DFT results

* MoRhIr2 (space group #40): DFT-r2SCAN volume per atom 14 Å^3/atom
* Y4C2BiSb (space group P-6m2): DFT-r2SCAN unscreened intraband plasma energy 4.21 eV, smallest eigenvalue of the unscreened plasma frequency tensor 0.66 eV, first (lowest) plasmon energy 15.48 eV, solar absorptance of an opaque sample 47 %, width of the energy range where the principal components of Re ε differ in sign 0.17 eV
* Cu2FeI4 (space group #121): r2SCAN+U+rVV10 electron DOS effective mass 7.4 m_e, NC (300 K) 5e+20 per cm³, energy of the next same-spin conduction band above the lowest conduction band 0.04 eV, hole effective mass 2.3 m_e, valence-band density-of-states effective mass 4.8 m_e, 300 K effective density of valence-band states NV 2.6e+20 per cm³
* monoclinic InGa3N4 (010) [wurtzite (11-20)]/cubic AlP (100) junction: r2SCAN+rVV10 with HSE06 band edges valence band offset (InGa3N4 relative to AlP) -0.32 eV, conduction band offset (InGa3N4 relative to AlP) -0.40 eV